Simulation summary

Ta2Nb3Mo2 in R-3m, rhombohedral was studied in r²SCAN, where its unscreened Drude plasma energy equals 6.45 eV, its lowest unscreened intraband plasma energy over electric-field directions equals 6.28 eV, its energy of the lowest-lying plasmon equals 10.84 eV, its plasmonic quality factor −ε_1/ε_2 at 633 nm equals 0.13, its solar absorptance at zero transmittance equals 33 % and its VLT (10 nm film) equals 19 %.
Within r²SCAN, La2Pt4Si3Sb in P-4m2, tetragonal is found to have an unscreened Drude plasma energy of 4.40 eV, a lowest unscreened intraband plasma energy over electric-field directions of 3.01 eV, an energy of the lowest-lying plasmon of 15.88 eV, a plasmonic quality factor −ε_1/ε_2 at 633 nm of 0.02, a solar absorptance at zero transmittance of 44 % and a VLT (10 nm film) of 32 %.